Simulation summary

We ran r²SCAN on Y₆Ag₅Sn intermetallic [Immm] and found that its g(E_F) is 0.60 per eV per atom.
We ran r²SCAN + SOC on holes in monoclinic Y₂MoO₆ and found that its thermoelectric power (TEP) at 600 K with doping of 1e+18 per cubic centimetre is 687 uV/K, its thermoelectric power (TEP) at 600 K with doping of 1e+19 per cubic centimetre is 489 uV/K, its thermoelectric power (TEP) at 600 K with doping of 1e+20 per cubic centimetre is 288 uV/K and its thermoelectric power (TEP) at 600 K with doping of 1e+21 per cubic centimetre is 76 uV/K.